Simulation summary

Pt4InB (C2/c); DFT-r2SCAN; mean Bader atomic volume of platinum 17.8 Å³; mean Bader atomic volume of indium 14.3 Å³; mean Bader atomic volume of boron 5.3 Å³
ScFe6Sn6 (P6/mmm); DFT-r2SCAN; mean Bader atomic volume of scandium 12.1 Å³; mean Bader atomic volume of iron 13.5 Å³; mean Bader atomic volume of tin 21.6 Å³
Rh₂IrZn (Cm, No. 8); DFT-r2SCAN; mean Bader atomic volume of rhodium 14.3 Å³; mean Bader atomic volume of iridium 16.0 Å³; mean Bader atomic volume of zinc 10.4 Å³
MoSn₂ (P6₂22, No. 180); DFT-r2SCAN; mean Bader atomic volume of molybdenum 17.5 Å³; mean Bader atomic volume of tin 22.5 Å³
InHfIrO₆ (P4₂nm, No. 102); DFT-r2SCAN; mean Bader atomic volume of indium 11.6 Å³; mean Bader atomic volume of hafnium 10.1 Å³; mean Bader atomic volume of iridium 11.4 Å³; mean Bader atomic volume of oxygen 12.6 Å³
YBi₂MnO₆ (P1, No. 1); r²SCAN+U; mean Bader atomic volume of yttrium 12.4 Å³; mean Bader atomic volume of bismuth 20.0 Å³; mean Bader atomic volume of manganese 8.7 Å³; mean Bader atomic volume of oxygen 14.0 Å³
Hf₃Fe₂Pd₂As₄ (Pm, No. 6); DFT-r2SCAN; mean Bader atomic volume of hafnium 13.8 Å³; mean Bader atomic volume of iron 12.6 Å³; mean Bader atomic volume of palladium 18.5 Å³; mean Bader atomic volume of arsenic 21.6 Å³
C₇H₁₅NO₃ (P2₁, No. 4); r²SCAN+rVV10; mean Bader atomic volume of carbon 7.7 Å³; mean Bader atomic volume of hydrogen 5.5 Å³; mean Bader atomic volume of oxygen 16.9 Å³; mean Bader atomic volume of nitrogen 7.3 Å³
Sr₃Rh (Cmcm, No. 63); r²SCAN+rVV10; mean Bader atomic volume of strontium 31.5 Å³; mean Bader atomic volume of rhodium 52.0 Å³
BaAgPuSe3 (Cmcm); r²SCAN+rVV10; mean Bader atomic volume of silver 20.3 Å³; mean Bader atomic volume of barium 27.1 Å³; mean Bader atomic volume of plutonium 21.1 Å³; mean Bader atomic volume of selenium 32.0 Å³
PtCu₄Au₄ (I4/mmm, No. 139); DFT-r2SCAN; mean Bader atomic volume of platinum 17.6 Å³; mean Bader atomic volume of copper 11.1 Å³; mean Bader atomic volume of gold 17.7 Å³
Y₂CdS₄ thiospinel; r²SCAN+rVV10; mean Bader atomic volume of yttrium 14.3 Å³; mean Bader atomic volume of cadmium 21.1 Å³; mean Bader atomic volume of sulfur 31.6 Å³
Tl₆MgCl₈ (Fm3̄m, No. 225); r²SCAN+rVV10; mean Bader atomic volume of thallium 32.1 Å³; mean Bader atomic volume of magnesium 5.7 Å³; mean Bader atomic volume of chlorine 31.6 Å³
CsBaPO4 (Pnma); DFT-r2SCAN; mean Bader atomic volume of cesium 30.3 Å³; mean Bader atomic volume of barium 24.8 Å³; mean Bader atomic volume of phosphorus 2.8 Å³; mean Bader atomic volume of oxygen 16.0 Å³
Rb₃Ta₃O₆(BO₃)₂ (P6̄2m, No. 189); DFT-r2SCAN; mean Bader atomic volume of rubidium 21.7 Å³; mean Bader atomic volume of tantalum 9.0 Å³; mean Bader atomic volume of boron 1.8 Å³; mean Bader atomic volume of oxygen 14.3 Å³
antiperovskite Lu₃AlC (Pm3̄m, No. 221); DFT-r2SCAN; mean Bader atomic volume of lutetium 16.5 Å³; mean Bader atomic volume of aluminum 38.3 Å³; mean Bader atomic volume of carbon 17.1 Å³
C16H24O6 (P-1); r²SCAN+rVV10; mean Bader atomic volume of carbon 8.0 Å³; mean Bader atomic volume of hydrogen 6.1 Å³; mean Bader atomic volume of oxygen 15.7 Å³
YTe2Se (Cmcm); r²SCAN+rVV10; mean Bader atomic volume of yttrium 15.9 Å³; mean Bader atomic volume of tellurium 31.7 Å³; mean Bader atomic volume of selenium 32.1 Å³
Ca₂Ni₁₂As₇ (P6̄, No. 174); DFT-r2SCAN; mean Bader atomic volume of calcium 12.3 Å³; mean Bader atomic volume of nickel 11.8 Å³; mean Bader atomic volume of arsenic 17.1 Å³
MgVAs₂O₇ (P2₁/c, No. 14); r²SCAN+U; mean Bader atomic volume of magnesium 5.1 Å³; mean Bader atomic volume of vanadium 8.0 Å³; mean Bader atomic volume of arsenic 11.2 Å³; mean Bader atomic volume of oxygen 15.0 Å³
KGd₂CuS₄ (Cmcm, No. 63); DFT-r2SCAN; mean Bader atomic volume of potassium 20.3 Å³; mean Bader atomic volume of gadolinium 16.6 Å³; mean Bader atomic volume of copper 13.6 Å³; mean Bader atomic volume of sulfur 29.8 Å³
W2Si (I4/mcm); DFT-r2SCAN; mean Bader atomic volume of tungsten 15.3 Å³; mean Bader atomic volume of silicon 12.6 Å³
Ba₂MgP₂ (Ibam, No. 72); r²SCAN+rVV10; mean Bader atomic volume of barium 29.5 Å³; mean Bader atomic volume of magnesium 6.4 Å³; mean Bader atomic volume of phosphorus 41.6 Å³
AgMnCl3 (R-3); r²SCAN+U; mean Bader atomic volume of silver 20.4 Å³; mean Bader atomic volume of manganese 11.4 Å³; mean Bader atomic volume of chlorine 27.4 Å³
SrMgF4 (I41/a); DFT-r2SCAN; mean Bader atomic volume of strontium 15.9 Å³; mean Bader atomic volume of magnesium 5.0 Å³; mean Bader atomic volume of fluorine 16.0 Å³
RbVCl₃ (P6₃/mmc, No. 194); r²SCAN+U+rVV10; mean Bader atomic volume of rubidium 27.8 Å³; mean Bader atomic volume of vanadium 10.8 Å³; mean Bader atomic volume of chlorine 29.1 Å³
BaRhIn3 (Pnma); DFT-r2SCAN; mean Bader atomic volume of barium 28.6 Å³; mean Bader atomic volume of rhodium 23.1 Å³; mean Bader atomic volume of indium 25.9 Å³
Pd5Sb2 (P63cm); DFT-r2SCAN; mean Bader atomic volume of palladium 16.7 Å³; mean Bader atomic volume of antimony 17.7 Å³
SrPbSn₂Cl₈ (P1̄, No. 2); r²SCAN+rVV10; mean Bader atomic volume of strontium 19.4 Å³; mean Bader atomic volume of lead 24.9 Å³; mean Bader atomic volume of tin 24.8 Å³; mean Bader atomic volume of chlorine 33.6 Å³
CoMnBr4 (C2/m); r²SCAN+U+rVV10; mean Bader atomic volume of cobalt 11.6 Å³; mean Bader atomic volume of manganese 12.0 Å³; mean Bader atomic volume of bromine 32.8 Å³
Ti₃Pd₂Zn (P4mm, No. 99); DFT-r2SCAN; mean Bader atomic volume of titanium 12.2 Å³; mean Bader atomic volume of palladium 20.3 Å³; mean Bader atomic volume of zinc 15.1 Å³
ZrVW (Imma); DFT-r2SCAN; mean Bader atomic volume of zirconium 15.1 Å³; mean Bader atomic volume of vanadium 14.0 Å³; mean Bader atomic volume of tungsten 23.4 Å³